{"compound": "monoclinic CoFe2IrY2", "space_group": "C2/m", "method": "r2SCAN with spin-orbit coupling in second variation", "orbital contribution μL to the moment of the most magnetic atom in r²SCAN [μ_B]": 0.077}
{"compound": "trigonal Cr2MnScTe6", "space_group": "P-31m", "method": "r2SCAN with spin-orbit coupling in second variation", "orbital contribution μL to the moment of the most magnetic atom in r²SCAN [μ_B]": 0.035}